Formula & Symmetry & Method & Result \\
\hline
Na$_{2}$BaNI & P4/mmm & PET-OMat-S (machine-learned potential) & unit cell volume 136.6 Å³; number of atoms in the cell 5 \\
ZnGa$_{4}$SnSi$_{3}$O$_{15}$ & P2$_{1}$/m & hybrid DFT (HSE06) & unit cell volume (Z = 2) 569.3 Å³ \\
Y3LuNi4Sb4 & P-43m & DFT (r2SCAN) & unit cell volume (12 atoms) 250.6 Å³ \\
Cd3Hg3S2Se4 & P3m1 & MS-B86bl & cell volume V (Z = 1) 343.2 Å³; volume per atom 28.60 Å³ \\
manganese sulfide & R$\bar{3}$m & DFT-PBEsol & unit-cell volume (hexagonal axes, 6 atoms) 95.62 Å³ \\
BAlN$_{2}$ & P$\bar{4}$m2 & RPBE & volume of the unit cell 33.31 Å³; number of formula units Z 1 \\
Zr$_{2}$Zn & C2/m & hybrid DFT (HSE06) & volume of the unit cell 123.5 Å³; number of formula units Z 2 \\
BaSc2HfO6 & R3 & SevenNet-0 (machine-learned potential) & cell volume V (hexagonal axes, Z = 3) 410.2 Å³; volume per atom 13.67 Å³ \\
Ti2MoAs5 & C2/m & r2SCAN+rVV10 & unit cell volume 560.3 Å³; number of formula units Z 4 \\
Ca2CuSb2O8 & C2/m & r2SCAN+U & conventional cell volume 342.9 Å³; number of atoms in the cell 26 \\
InAlP$_{2}$ & Pmn2$_{1}$ & PET-OMAD-S (machine-learned potential) & unit cell volume (8 atoms) 182.1 Å³; volume per atom 22.77 Å³ \\
InGa$_{5}$As$_{6}$ & P3m1 & PET-OMAD-S (machine-learned potential) & volume of the conventional unit cell 283.5 Å³; number of formula units Z 1 \\
orthorhombic perovskite gadolinium orthogallate & - & hybrid DFT (HSE06) & cell volume 224.4 Å³; number of formula units Z 4 \\
KTlHg$_{2}$Sb$_{2}$ & P$\bar{3}$m1 & hybrid DFT (HSE06) & unit-cell volume 201.2 Å³; number of formula units Z 1; volume per atom 33.53 Å³ \\
In$_{2}$Al$_{2}$NAs$_{3}$ & Amm2 & DFT (r2SCAN) & unit-cell volume 348.3 Å³; number of formula units Z 2 \\
Ba2Sr2Ca4Si3Ge & I4mm & DFT-PBEsol & unit cell volume 754.3 Å³; number of formula units Z 2 \\
GaGe$_{2}$SbSe$_{5}$ & P3m1 & DFT (LDA) & unit-cell volume 198.8 Å³; number of atoms in the cell 9 \\
Cd$_{5}$STe$_{4}$ & Imm2 & MACE-MPA-0 (machine-learned potential) & cell volume (20 atoms) 686.1 Å³; volume per atom 34.31 Å³ \\
V$_{5}$Mo & P4/mmm & hybrid DFT (HSE06) & conventional cell volume 80.34 Å³; number of formula units Z 1 \\
MgBe$_{2}$As$_{2}$ & P$\bar{3}$m1 & DFT-PBEsol & unit cell volume 78.66 Å³; number of formula units Z 1 \\
PtHfIrO6 & Pm & DFT (r2SCAN) & unit-cell volume 204.1 Å³; number of atoms in the cell 18 \\
C6H8O4 & P1 & r2SCAN+rVV10 & unit cell volume (18 atoms) 153.7 Å³ \\
La$_{2}$ScTaO$_{7}$ & Cmmm & PET-MAD-S 1.6 (machine-learned potential) & cell volume 311.5 Å³; number of atoms in the cell 22; volume per atom 14.16 Å³ \\
NaMoRe$_{2}$O$_{6}$ & P$\bar{1}$ & DFT (r2SCAN) & volume of the unit cell 230.8 Å³; number of atoms in the cell 20 \\
Si$_{4}$GeC$_{3}$ & P3m1 & GFN1-xTB (tight binding) & volume of the unit cell 115.0 Å³; number of atoms in the cell 8; volume per atom 14.37 Å³ \\
TiMoN$_{2}$ & P$\bar{6}$m2 & DFT-PBEsol & conventional cell volume 38.00 Å³; number of formula units Z 1 \\
Ta$_{5}$NbSi$_{4}$ & P4/m & MS-B86bl & volume of the conventional unit cell 156.3 Å³; number of atoms in the cell 10 \\
Cs$_{2}$Ni(PO$_{4}$)(OH) & P2$_{1}$/m & DFT (r2SCAN) & unit cell volume (20 atoms) 342.2 Å³ \\
TaTi$_{3}$C$_{4}$ & Pm$\bar{3}$m & r2SCAN-L & conventional cell volume (8 atoms) 83.60 Å³; volume per atom 10.45 Å³ \\
Ta2CuAl & I4/mmm & hybrid DFT (HSE06) & volume of the unit cell (Z = 2) 125.8 Å³ \\
Ir$_{4}$Sn$_{3}$Si & Pm & DFT (r2SCAN) & unit cell volume (8 atoms) 144.8 Å³; volume per atom 18.10 Å³ \\
β-MoSi2 & P6222 & DFT (r2SCAN) & unit cell volume (9 atoms) 119.7 Å³ \\